DFT results

the CsTlP₂S₆ (112) surface (Imm2) was studied in DFT-r2SCAN, where its E_surf equals 0.11 J/m^2. Within DFT (LDA), the intermetallic MoCr₃ (112) surface (Cmcm) (spin polarization neglected) is found to have an E_surf of 3.64 J/m^2. Within DFT-r2SCAN, the (111) surface of Mg3B2N4 (Ccce) is found to have an E_surf of 0.84 J/m^2. The (210) surface of SeI2 (P42/mnm) was studied in r2SCAN+rVV10, where its E_surf equals 0.12 J/m^2. The (100) face of lithium titanium nitride (LiTi₃N₄) (Pm3̄m) was studied in DFT-r2SCAN, where its E_surf equals 1.29 J/m^2. Within DFT-r2SCAN, the (101̄7) face of scandium hafnium phosphide (Sc₄HfP₅) (P6₃/mmc) is found to have an E_surf of 1.45 J/m^2. Within r2SCAN+rVV10, the (110) face of tin sulfide (Sn₄S₅) (I4/m) is found to have an E_surf of 0.23 J/m^2. The (100) surface of Fe4ZnGa (C2/m) (14.0 Å film) was studied in HISS (remark: doubtful: it includes the strain energy of another functional's geometry), where its E_surf equals 1.78 J/m^2. Within DFT-HSE06, the (110) face of barium tin oxide (BaSn₂O₃) (C2/c) (thickness t = 10.0 Å) is found to have an E_surf of 0.39 J/m^2. Within DFT-r2SCAN, the (100) face of magnesium hafnium zirconium nitride (MgHf₂ZrN₄) (I4/mmm) is found to have an E_surf of 1.61 J/m^2. Within DFT-r2SCAN, the (001) face of yttrium palladium arsenide (YPd₅As) (P4/mmm) (terminated by half a plane of As over 2 Pd) is found to have an E_surf of 1.15 J/m^2. Within r2SCAN+rVV10, the Cu₂SiTe₂Se (111) surface (Cc) is found to have an E_surf of 0.49 J/m^2. Within DFT-r2SCAN, the (110) surface of KN5 (Pnma) is found to have an E_surf of 0.05 J/m^2. the intermetallic Y₃Ag (230) surface (Pnma) was studied in DFT-r2SCAN, where its E_surf equals 1.13 J/m^2. Within DFT-r2SCAN, the Ta₄CN₃ (101̄0) surface (P6₃/mmc) is found to have an E_surf of 2.78 J/m^2. Within r2SCAN+rVV10, the (101) face of strontium antimonide (Sr₂Sb) (I4/mmm) (terminated by half a plane of Sr over Sr and Sb) is found to have an E_surf of 0.61 J/m^2.